Computed values

We ran r2SCAN on La2LuSi2 (No. 127) and found that its states at the Fermi level per eV per atom of its element (La 5d) is 0.87, its states at the Fermi level per eV per atom of its element (La 4f) is 0.083, its states at the Fermi level per eV per atom of its element (Lu 5d) is 1.06, its states at the Fermi level per eV per atom of its element (Lu 4f) is 0.001 and its states at the Fermi level per eV per atom of its element (Si 3p) is 0.21. When Cu2Al2SeS3 (No. 5) is calculated with derived from AMSET without the carriers' screening of phonons (r²SCAN's bands fitted to HSE06's, with spin-orbit coupling), and from the phonons' Boltzmann equation (r²SCAN), the peak figure of merit with holes at 600 K for the lattice scaled from 300 K is 0.225. When VPd7 (No. 139) ([110] axis strained uniaxially by +1%) is calculated with PBEsol, the lowest optical phonon at the zone centre (negative if imaginary) is 106.1 cm⁻¹. When chalcopyrite CdSnP2 (No. 122) is calculated with DD-RSH-CAM with spin-orbit coupling, the calculated excess of the least direct gap over the band gap by DD-RSH-CAM is 0.00 eV. When GeSb2Te4 (phase not stated) is measured, the formation enthalpy is -92 kJ/mol. When GeSb2Te4 (stable, layered, R-3m) is measured, the density is 6.467 g/cm³ (calculated from lattice parameters). When GeSb2Te4 (No. 160) is calculated with r²SCAN+rVV10, the energy above hull is 15 meV/atom, the cohesive energy is 2.91 eV/atom, the density is 6.30 g/cm³ and the formation energy with spin-orbit coupling is -0.090 eV/atom. We ran HSE06 on Zr 3d5/2 core electrons in ZrSnO3 (No. 148) and found that its binding energy from the valence band top is 179.74 eV. When the copper(110)–single-layer α-In2Se3 (tetrahedral indium down) interface is calculated with r²SCAN+rVV10, the unrelaxed work of separation is 0.904 J/m², the spacing is 2.31 Å, the work function of the contact is 4.48 eV and the change of vacuum level on adding the sheet is 1.04 eV. When the (10-11) surface plane of CaLu2Co9 (No. 166) is calculated with r2SCAN, the work function is 3.0 eV.